DFT results

r2SCAN with HSE06 band edges run on BNa3P2 [No. 14], Mg_Na, Wyckoff 4e, fractional coordinates (0.26, 0.71, 0.18), defect formation energy minimized over allowed chemical potentials (remark: further charges may be stable) finished: defect formation enthalpy with the Fermi energy at midgap = 0.99 eV
r2SCAN with HSE06 band edges run on Cu2Ga2S3Te [No. 5], Mg_Ga, growth conditions giving the lowest defect formation energy finished: defect formation enthalpy with the Fermi energy at midgap = 0.30 eV
r2SCAN with HSE06 band edges run on Ba2In2O5 [Ima2], N on O's site, site 4b at 0.25 0.63 0.37, in the growth that favours it most finished: defect formation enthalpy with the Fermi energy at midgap = 2.70 eV
r2SCAN+rVV10 with HSE06 band edges run on BiI5Sr4 [No. 12], Te_Bi, growth conditions giving the lowest defect formation energy finished: defect formation enthalpy with the Fermi energy at midgap = -0.45 eV
r2SCAN+rVV10 with HSE06 band edges run on Cu2SiTe3 [No. 9], Mg_Cu, lattice site 4a (0 0.09 0), growth environment most favourable for its incorporation finished: defect formation enthalpy with the Fermi energy at midgap = 1.06 eV
r2SCAN with HSE06 band edges run on monoclinic Ga2Se3, H_i, growth conditions giving the lowest defect formation energy finished: defect formation enthalpy with the Fermi energy at midgap = 1.23 eV
r2SCAN with HSE06 band edges run on Cu2In2SSe3 [No. 5], Sn_In, growth conditions giving the lowest defect formation energy (remark: further charges may be stable) finished: defect formation enthalpy with the Fermi energy at midgap = 0.24 eV
r2SCAN+rVV10 with HSE06 band edges run on orthorhombic BiSbSe3 [No. 62], V_Bi, growth conditions giving the lowest defect formation energy (remark: further charges may be stable) finished: defect formation enthalpy with the Fermi energy at midgap = 1.03 eV
r2SCAN+rVV10 with HSE06 band edges run on C9H6CrO3 [No. 11], V_H, 4f site at (0.47, 0.14, 0.86), in equilibrium with the decomposition phases (remark: further charges may be stable) finished: defect formation enthalpy with the Fermi energy at midgap = 2.36 eV
r2SCAN with HSE06 band edges run on Si2ON2 [Cmc21], Na on Si's site, in the growth that favours it most finished: defect formation enthalpy with the Fermi energy at midgap = 6.96 eV
r2SCAN with HSE06 band edges run on CuInO8W2 [No. 15], O_i, growth conditions giving the lowest defect formation energy (remark: further charges may be stable) finished: defect formation enthalpy with the Fermi energy at midgap = 2.33 eV
r2SCAN with HSE06 band edges run on AlIn3P4 [No. 215], P_Al, growth conditions giving the lowest defect formation energy finished: defect formation enthalpy with the Fermi energy at midgap = 1.78 eV
r2SCAN with HSE06 band edges run on trirutile-type MgO6Ta2, N_O, 4f site at (0.31, 0.31, 0), at the chemical potential limit giving the lowest defect formation energy (remark: further charges may be stable) finished: defect formation enthalpy with the Fermi energy at midgap = 1.69 eV
r2SCAN with HSE06 band edges run on B2MgO5Sr [No. 14], N_O, Wyckoff 4e, fractional coordinates (0.28, 0.08, 0.55), defect formation energy minimized over allowed chemical potentials finished: defect formation enthalpy with the Fermi energy at midgap = 1.74 eV
r2SCAN+rVV10 with HSE06 band edges run on 2H-MoSSe [No. 186], F_Se, growth conditions giving the lowest defect formation energy finished: defect formation enthalpy with the Fermi energy at midgap = 1.37 eV
r2SCAN with HSE06 band edges run on O16Sn7Ti [No. 71], O_i, growth conditions giving the lowest defect formation energy (remark: further charges may be stable) finished: defect formation enthalpy with the Fermi energy at midgap = 3.33 eV
r2SCAN with HSE06 band edges run on MgHgS2 [P3m1], La on Hg's site, in the growth that favours it most finished: defect formation enthalpy with the Fermi energy at midgap = 0.87 eV
r2SCAN with HSE06 band edges run on Bi2O9Si3 [No. 176], Si_i, growth conditions giving the lowest defect formation energy finished: defect formation enthalpy with the Fermi energy at midgap = 5.69 eV
r2SCAN with HSE06 band edges run on tetragonal FOY, S_F, growth conditions giving the lowest defect formation energy finished: defect formation enthalpy with the Fermi energy at midgap = 1.28 eV
r2SCAN+rVV10 with HSE06 band edges run on TeZn [No. 186], Ho_Zn, Wyckoff position 2b at (1/3, 2/3, 0.38), growth conditions that minimize the defect formation energy finished: defect formation enthalpy with the Fermi energy at midgap = 1.68 eV
r2SCAN+rVV10 with HSE06 band edges run on Cu2MoSe4 [P-42m], As on Se's site, in the growth that favours it most finished: defect formation enthalpy with the Fermi energy at midgap = 1.28 eV
r2SCAN with HSE06 band edges run on CaGeO3 garnet, Li_Ca, 8c position, (x, y, z) = (0, 0, 0), growth chemical potentials minimizing the defect's E_form finished: defect formation enthalpy with the Fermi energy at midgap = 1.04 eV
r2SCAN+rVV10 with HSE06 band edges run on Cl9Cs5Nb2S4 [No. 71], Br_Cl, 2b site (0, 0.5, 0.5), under growth conditions most favorable to the defect finished: defect formation enthalpy with the Fermi energy at midgap = 0.17 eV
r2SCAN with HSE06 band edges run on Cu4Na2S3 [No. 12], Cl_S, 4i, frac. coords. 0.34 0 0.89, growth conditions minimizing the defect's E_form (remark: further charges may be stable) finished: defect formation enthalpy with the Fermi energy at midgap = 1.58 eV
r2SCAN+rVV10 with HSE06 band edges run on AsBa2BrSe3 [No. 62], Nd_Ba, 4c position, (x, y, z) = (0.16, 0.25, 0.69), growth chemical potentials minimizing the defect's E_form (remark: further charges may be stable) finished: defect formation enthalpy with the Fermi energy at midgap = 0.97 eV
r2SCAN with HSE06 band edges run on kiddcreekite Cu6S8SnW, H_i, growth conditions giving the lowest defect formation energy finished: defect formation enthalpy with the Fermi energy at midgap = 1.56 eV
r2SCAN with HSE06 band edges run on BiO11Sr2V3 [No. 2], v_Sr, 2i, frac. coords. 0.16 0.61 0.86, growth conditions minimizing the defect's E_form finished: defect formation enthalpy with the Fermi energy at midgap = 1.53 eV
r2SCAN with HSE06 band edges run on HgMgP4Si2 [No. 82], Al_Si, 2b site (0, 0, 0.5), under growth conditions most favorable to the defect finished: defect formation enthalpy with the Fermi energy at midgap = 0.66 eV
r2SCAN with HSE06 band edges run on Mg2SnGeP4 [I-4], Al on Ge's site, in the growth that favours it most (remark: further charges may be stable) finished: defect formation enthalpy with the Fermi energy at midgap = 0.36 eV
r2SCAN with HSE06 band edges run on AlCu2GaS2Se2 [No. 5], Mg_Al, growth conditions giving the lowest defect formation energy finished: defect formation enthalpy with the Fermi energy at midgap = -0.03 eV
r2SCAN+rVV10 with HSE06 band edges run on Bi2Se3 [C2/m], Ni on Bi's site, site 4i at 0.02 0 0.29, in the growth that favours it most finished: defect formation enthalpy with the Fermi energy at midgap = 1.14 eV
r2SCAN with HSE06 band edges run on S5Th2 [No. 60], H_i, growth conditions giving the lowest defect formation energy finished: defect formation enthalpy with the Fermi energy at midgap = 1.58 eV